When PdAu$_{2}$Sb$_{6}$ (P$\bar{3}$1m, #162) is calculated with r²SCAN+rVV10, the Re ε$_{r}$ at 633 nm wavelength is -13 and the imaginary part of the dielectric constant at a wavelength of 633 nm is 31.
When BaPdPtGa (R3m, #160) is calculated with DFT-r2SCAN, the Re ε$_{r}$ at 633 nm wavelength is -4.5 and the imaginary part of the dielectric constant at a wavelength of 633 nm is 9.5.
We ran DFT-r2SCAN on HfCu$_{9}$In$_{2}$ (R$\bar{3}$m, #166) and found that its Re ε$_{r}$ at 633 nm wavelength is -13 and its imaginary part of the dielectric constant at a wavelength of 633 nm is 18.
When LaCu$_{9}$Ag$_{2}$ (R$\bar{3}$m, #166) is calculated with DFT-r2SCAN, the Re ε$_{r}$ at 633 nm wavelength is -9.4 and the imaginary part of the dielectric constant at a wavelength of 633 nm is 14.
When HfNbMo$_{6}$ (Amm2, #38) is calculated with DFT-r2SCAN, the Re ε$_{r}$ at 633 nm wavelength is -2.5 and the imaginary part of the dielectric constant at a wavelength of 633 nm is 27.
We ran DFT-r2SCAN on CaRh2Cu4 (I4/mmm) and found that its Re ε$_{r}$ at 633 nm wavelength is -5.9 and its imaginary part of the dielectric constant at a wavelength of 633 nm is 18.
We ran DFT-r2SCAN on Ca$_{3}$Ag$_{4}$In$_{4}$ (Immm, #71) and found that its Re ε$_{r}$ at 633 nm wavelength is -5.9 and its imaginary part of the dielectric constant at a wavelength of 633 nm is 15.
When La$_{2}$Pd$_{3}$Si (Pmm2, #25) is calculated with DFT-r2SCAN, the Re ε$_{r}$ at 633 nm wavelength is -4.6 and the imaginary part of the dielectric constant at a wavelength of 633 nm is 15.
We ran DFT-r2SCAN on UPH (P-6m2) and found that its Re ε$_{r}$ at 633 nm wavelength is 15 and its imaginary part of the dielectric constant at a wavelength of 633 nm is 12.
We ran DFT-r2SCAN on Sr$_{2}$IrSnN (P4/mmm, #123) and found that its Re ε$_{r}$ at 633 nm wavelength is -8.7 and its imaginary part of the dielectric constant at a wavelength of 633 nm is 4.4.
We ran DFT-r2SCAN on Y$_{3}$Zn$_{2}$Al$_{9}$ (Immm, #71) and found that its Re ε$_{r}$ at 633 nm wavelength is -0.81 and its imaginary part of the dielectric constant at a wavelength of 633 nm is 31.
When Sc$_{3}$GaB$_{4}$ (Pmmm, #47) is calculated with DFT-r2SCAN, the Re ε$_{r}$ at 633 nm wavelength is 3.7 and the imaginary part of the dielectric constant at a wavelength of 633 nm is 11.
When YPdCuSn (F$\bar{4}$3m, #216) is calculated with DFT-r2SCAN, the Re ε$_{r}$ at 633 nm wavelength is -8.7 and the imaginary part of the dielectric constant at a wavelength of 633 nm is 26.
We ran DFT-r2SCAN on NbCr$_{2}$B$_{4}$ (Immm, #71) and found that its Re ε$_{r}$ at 633 nm wavelength is 0.02 and its imaginary part of the dielectric constant at a wavelength of 633 nm is 21.
When Mg$_{4}$AuGa (R$\bar{3}$m, #166) is calculated with DFT-r2SCAN, the Re ε$_{r}$ at 633 nm wavelength is -11 and the imaginary part of the dielectric constant at a wavelength of 633 nm is 6.7.
We ran DFT-r2SCAN on CeCuSi (P6$_{3}$/mmc, #194) and found that its Re ε$_{r}$ at 633 nm wavelength is 0.72 and its imaginary part of the dielectric constant at a wavelength of 633 nm is 16.
When MgRuAs (P$\bar{6}$2m, #189) is calculated with DFT-r2SCAN, the Re ε$_{r}$ at 633 nm wavelength is 3.7 and the imaginary part of the dielectric constant at a wavelength of 633 nm is 17.
We ran DFT-r2SCAN on Pt$_{2}$CuIn (P4/mmm, #123) and found that its Re ε$_{r}$ at 633 nm wavelength is -4.7 and its imaginary part of the dielectric constant at a wavelength of 633 nm is 18.
When LaRhGe (P21/c) is calculated with DFT-r2SCAN, the Re ε$_{r}$ at 633 nm wavelength is 9.3 and the imaginary part of the dielectric constant at a wavelength of 633 nm is 23.
When Nb$_{7}$P$_{4}$ (C2/m, #12) is calculated with DFT-r2SCAN, the Re ε$_{r}$ at 633 nm wavelength is 0.54 and the imaginary part of the dielectric constant at a wavelength of 633 nm is 23.
We ran DFT-r2SCAN on La$_{2}$Ir$_{2}$In (C2/c, #15) and found that its Re ε$_{r}$ at 633 nm wavelength is 2.0 and its imaginary part of the dielectric constant at a wavelength of 633 nm is 19.
We ran DFT-r2SCAN on Ca$_{3}$Rh$_{4}$Ge$_{4}$ (I$\bar{4}$3m, #217) and found that its Re ε$_{r}$ at 633 nm wavelength is 2.5 and its imaginary part of the dielectric constant at a wavelength of 633 nm is 13.
We ran DFT-r2SCAN on La$_{8}$Au$_{2}$Si (C2/m, #12) and found that its Re ε$_{r}$ at 633 nm wavelength is -9.8 and its imaginary part of the dielectric constant at a wavelength of 633 nm is 23.
We ran DFT-r2SCAN on YNi$_{4}$Sn$_{12}$ (Im$\bar{3}$, #204) and found that its Re ε$_{r}$ at 633 nm wavelength is -13 and its imaginary part of the dielectric constant at a wavelength of 633 nm is 36.
When Y$_{3}$Cu$_{4}$Al$_{2}$ (C2/m, #12) is calculated with DFT-r2SCAN, the Re ε$_{r}$ at 633 nm wavelength is -9.4 and the imaginary part of the dielectric constant at a wavelength of 633 nm is 12.
When MoPt$_{9}$Cu$_{2}$ (P4/mmm, #123) is calculated with DFT-r2SCAN, the Re ε$_{r}$ at 633 nm wavelength is -19 and the imaginary part of the dielectric constant at a wavelength of 633 nm is 32.
When Ni3CuZn2 (P4/mmm) is calculated with DFT-r2SCAN, the Re ε$_{r}$ at 633 nm wavelength is -8.8 and the imaginary part of the dielectric constant at a wavelength of 633 nm is 15.
We ran DFT-r2SCAN on Ca5Mg4 (I4/mmm) and found that its Re ε$_{r}$ at 633 nm wavelength is -12 and its imaginary part of the dielectric constant at a wavelength of 633 nm is 8.7.
When YPdPt (Cmcm, #63) is calculated with DFT-r2SCAN, the Re ε$_{r}$ at 633 nm wavelength is -0.72 and the imaginary part of the dielectric constant at a wavelength of 633 nm is 16.
We ran DFT-r2SCAN on Ba$_{2}$PtGaAl$_{2}$ (P4mm, #99) and found that its Re ε$_{r}$ at 633 nm wavelength is -4.4 and its imaginary part of the dielectric constant at a wavelength of 633 nm is 18.
We ran DFT-r2SCAN on MgSc$_{4}$S$_{5}$ (I4/m, #87) and found that its Re ε$_{r}$ at 633 nm wavelength is -4.5 and its imaginary part of the dielectric constant at a wavelength of 633 nm is 2.3.
When Hf$_{6}$RuSn$_{2}$ (P$\bar{6}$2m, #189) is calculated with DFT-r2SCAN, the Re ε$_{r}$ at 633 nm wavelength is 3.1 and the imaginary part of the dielectric constant at a wavelength of 633 nm is 19.